Computed values

Formula	Symmetry	Method	Result
RbFr2At3	P-3m1, No. 164	r2SCAN+rVV10	nearest neighbours (Rb–At) 3.77 Å; nearest neighbours (Fr–At) 3.97 Å
YLaO3	C2, No. 5	r²SCAN	nearest neighbours (Y–O) 2.26 Å; nearest neighbours (La–O) 2.35 Å
Ca2Sr3Ba	Cmcm, No. 63	r²SCAN	nearest neighbours (Ba–Sr) 3.73 Å; nearest neighbours (Sr–Ca) 4.07 Å
Cr2Tm2C3	C2/m, No. 12	r²SCAN	nearest neighbours (Cr–C) 1.88 Å; nearest neighbours (Tm–C) 2.40 Å
PmRbSe2	R-3m, No. 166	r2SCAN+rVV10	nearest neighbours (Pm–Se) 2.96 Å; nearest neighbours (Rb–Se) 3.42 Å
CuPdRhGe	F-43m, No. 216	r²SCAN	nearest neighbours (Pd–Cu) 2.59 Å; nearest neighbours (Rh–Cu) 2.59 Å; nearest neighbours (Rh–Ge) 2.59 Å
C6H10S	C2/c	r2SCAN+rVV10	nearest neighbours (C–H) 1.08 Å; nearest neighbours (C–S) 1.83 Å
AcGaNpO6	P312	r²SCAN	nearest neighbours (Ga–O) 2.00 Å; nearest neighbours (Np–O) 2.07 Å; nearest neighbours (Ac–O) 2.53 Å
Cs2NaVH6	P-3m1	r²SCAN	nearest neighbours (V–H) 1.82 Å; nearest neighbours (Na–H) 2.29 Å; nearest neighbours (Cs–H) 3.19 Å
PdRhBa6	C2/m, No. 12	r2SCAN+rVV10	nearest neighbours (Ba–Rh) 3.05 Å; nearest neighbours (Ba–Pd) 3.15 Å
ScTiNi	Pnma	r²SCAN	nearest neighbours (Ti–Ni) 2.33 Å; nearest neighbours (Sc–Ni) 2.56 Å
Os2KRbO8	I-4m2, No. 119	r²SCAN	nearest neighbours (Os–O) 1.74 Å; nearest neighbours (K–O) 2.76 Å; nearest neighbours (Rb–O) 2.81 Å